First-principles data

ZnGePAs [Cc]; DFT-r2SCAN; volume of the unit cell: 338.5 Å³; number of atoms in the cell: 16
Cs4BiAsO5 [Cm]; MACE-MPA-0+D3(BJ) (machine-learned potential); volume of the unit cell: 590.2 Å³; number of atoms in the cell: 22
Sr<sub>3</sub>Co<sub>2</sub>O<sub>7</sub> (strontium cobalt oxide) [I4/mmm]; r2SCAN+U; volume of the unit cell (Z = 2): 296.6 Å³
Cs4F3Br [Pmmm]; DFT-PBEsol; volume of the unit cell: 256.3 Å³; number of atoms in the cell: 8
U2PuO6 [Immm]; r2SCAN+U; volume of the unit cell: 243.0 Å³; number of formula units Z: 2; volume per atom: 13.50 Å³
ordered Hf<sub>0.25</sub>Ti<sub>0.75</sub>Se<sub>2</sub> [P1]; DFT-HSE06; volume of the unit cell: 248.3 Å³; number of atoms in the cell: 12; volume per atom: 20.69 Å³
ZrPt<sub>2</sub>Ga intermetallic [P6<sub>3</sub>/mmc]; PET-OMat-S (machine-learned potential); volume of the unit cell: 140.7 Å³; number of atoms in the cell: 8
LaZnPO [R-3m]; DFT-r2SCAN; volume of the unit cell (hexagonal axes, 24 atoms): 443.6 Å³; volume per atom: 18.49 Å³
Hg<sub>3</sub>SSe<sub>2</sub> [P3m1]; DFT (LDA); volume of the unit cell (12 atoms): 322.3 Å³
RhO(OH) [P2<sub>1</sub>2<sub>1</sub>2<sub>1</sub>]; DFT-r2SCAN; volume of the unit cell (16 atoms): 131.0 Å³
Cu8O2SeS [F-43m]; MACE-MPA-0 (machine-learned potential); volume of the unit cell (48 atoms): 824.1 Å³
spinel Mn<sub>2</sub>TiO<sub>4</sub> [Fd-3m]; DFT-PBEsol (remark: not the ground state); volume of the unit cell (Z = 8): 630.9 Å³; volume per atom: 11.27 Å³
Ga<sub>2</sub>SeS [P3m1]; PBE+D3(BJ); volume of the unit cell: 366.3 Å³; number of formula units Z: 4
Sc3CdB4Sb2 [P-3m1]; DFT-r2SCAN; volume of the unit cell: 164.1 Å³; number of formula units Z: 1
RbAu intermetallic [Pm-3m]; DFT (LDA); volume of the unit cell (2 atoms): 59.72 Å³
Al<sub>2</sub>In<sub>2</sub>PAsSb<sub>2</sub> [Fmm2]; DFT (LDA); volume of the unit cell: 867.7 Å³; number of formula units Z: 4
InSn<sub>4</sub>Te<sub>5</sub> (indium tin telluride) [I4/m]; DFT-r2SCAN; volume of the unit cell: 637.8 Å³; number of formula units Z: 2
CaPbFe2O6 [C2/m]; r2SCAN+rVV10; volume of the unit cell: 274.6 Å³; number of atoms in the cell: 20
Fe<sub>3</sub>Al<sub>13</sub> intermetallic [R3c]; DFT-r2SCAN; volume of the unit cell (hexagonal axes): 1370 Å³; number of formula units Z: 6; volume per atom: 14.27 Å³
Nb<sub>3</sub>WO<sub>8</sub> (niobium tungsten oxide) [Cmmm]; DFT-r2SCAN; volume of the unit cell (Z = 2): 279.4 Å³
CaSnAs<sub>2</sub> (calcium tin arsenide) [I-42d]; vdW-DF-cx (remark: doubtful: it relaxed to a cell whose proportions differ from the given one's by over 8%); volume of the unit cell: 453.5 Å³; number of formula units Z: 4
Al<sub>2</sub>CO [I-42d]; DFT-r2SCAN; volume of the unit cell (16 atoms): 178.3 Å³; volume per atom: 11.14 Å³
ZrTa<sub>3</sub>Si<sub>4</sub> (zirconium tantalum silicide) [Pm]; RPBE; volume of the unit cell (8 atoms): 129.2 Å³
CuGeO<sub>3</sub> [C2/m]; MACE-MPA-0+D3(BJ) (machine-learned potential) (remark: not the ground state); volume of the unit cell (20 atoms): 237.0 Å³; volume per atom: 11.85 Å³